Calculated properties

formula; space group; theory; B0 [GPa]
Cu3Cr8SnS16; R3m, No. 160; r²SCAN; 93
C3H16Cd2N2O14S3; P-1, No. 2; r²SCAN+rVV10; 31